Computed values

In the lab, SiSeS (phase not stated) shows a density of 2.67 g/cm³ (orthorhombic, shock-synthesised, X-ray density).
Q: What does optB86b-vdW give for SiSeS (#14)?
A: The density ρ is 3.09 g/cm3 and the energy relative to competing phases is 7 meV/atom.

Task: estimate the DFT (PBEsol) result for Zr2BTe (#194).
Answer: V/N 18.7 Å^3/atom